First-principles data

Task: estimate the r²SCAN result for YbMo6Se8 [R-3].
Answer: states at Fermi level with spin-orbit coupling 0.88 per eV per atom

Q: What does r²SCAN give for RhPtBi2 [P-3m1]?
A: The states at Fermi level with spin-orbit coupling is 0.54 per eV per atom.

Task: estimate the r²SCAN result for Gd2Ir3Ge5 [Ibam].
Answer: states at Fermi level with spin-orbit coupling 0.33 per eV per atom

Task: estimate the r2SCAN+rVV10 result for Y3CTe2 [C2/c].
Answer: states at Fermi level with spin-orbit coupling 0.38 per eV per atom

Q: What does r²SCAN give for HfZr2Ni2Rh2As4 [Pm]?
A: The states at Fermi level with spin-orbit coupling is 0.67 per eV per atom.

Task: estimate the r²SCAN result for Sc4In3Sn [Pmm2].
Answer: states at Fermi level with spin-orbit coupling 0.85 per eV per atom

Q: What does r²SCAN give for La2AuZn2 [C2/m]?
A: The states at Fermi level with spin-orbit coupling is 0.72 per eV per atom.

Task: estimate the r²SCAN result for YAu4 [I4/m].
Answer: states at Fermi level with spin-orbit coupling 0.29 per eV per atom

Q: What does r²SCAN give for Y4CoIr [C2/c]?
A: The states at Fermi level with spin-orbit coupling is 0.59 per eV per atom and the cohesive energy with spin-orbit coupling is 4.93 eV/atom.

Q: What does r²SCAN give for Y2Ni2Pt [Immm]?
A: The states at Fermi level with spin-orbit coupling is 0.82 per eV per atom and the cohesive energy with spin-orbit coupling is 5.17 eV/atom.

Task: estimate the r²SCAN result for Hf5TiC6 [C2/m].
Answer: states at Fermi level with spin-orbit coupling 0.13 per eV per atom and cohesive energy with spin-orbit coupling 7.74 eV/atom

Q: What does r²SCAN give for IrO2 [P42/mnm]?
A: The states at Fermi level with spin-orbit coupling is 0.46 per eV per atom and the cohesive energy with spin-orbit coupling is 5.01 eV/atom.
In the lab, it shows a cohesive energy of 4.6736 eV per atom (tetragonal, 0 K).

Q: What does r²SCAN give for LaRh2Pt3 [Cmmm]?
A: The states at Fermi level with spin-orbit coupling is 0.70 per eV per atom and the cohesive energy with spin-orbit coupling is 5.63 eV/atom.

Q: What does r²SCAN give for TiPtIn2 [Cmcm]?
A: The states at Fermi level with spin-orbit coupling is 0.33 per eV per atom.

Task: estimate the r²SCAN result for Ag2Sn2Bi [P4/mbm].
Answer: states at Fermi level with spin-orbit coupling 0.41 per eV per atom

Q: What does r²SCAN give for In2GaSn [P4/mmm]?
A: The states at Fermi level with spin-orbit coupling is 0.45 per eV per atom.

Task: estimate the r²SCAN result for Ca2Rh3Ir3B4 [P2/m].
Answer: states at Fermi level with spin-orbit coupling 0.17 per eV per atom and cohesive energy with spin-orbit coupling 5.98 eV/atom

Q: What does r2SCAN+rVV10 give for Ba7Al4Sb9 [Pmmn]?
A: The states at Fermi level with spin-orbit coupling is 0.03 per eV per atom.

Task: estimate the r²SCAN result for TaNb6Zn [Pm-3].
Answer: states at Fermi level with spin-orbit coupling 1.12 per eV per atom and cohesive energy with spin-orbit coupling 5.90 eV/atom

Task: estimate the r²SCAN result for Ba2AuIn [P21/m].
Answer: states at Fermi level with spin-orbit coupling 0.33 per eV per atom

Task: estimate the r²SCAN result for Ca8LaPt6 [R-3].
Answer: states at Fermi level with spin-orbit coupling 0.35 per eV per atom and cohesive energy with spin-orbit coupling 4.29 eV/atom

Q: What does r²SCAN give for Ca2IrIn8 [P4/mmm]?
A: The states at Fermi level with spin-orbit coupling is 0.37 per eV per atom.

Q: What does r²SCAN give for CaMgPt2Ge2 [P-3m1]?
A: The states at Fermi level with spin-orbit coupling is 0.37 per eV per atom.

Task: estimate the r²SCAN result for CaPt3As [P4/nmm].
Answer: states at Fermi level with spin-orbit coupling 0.55 per eV per atom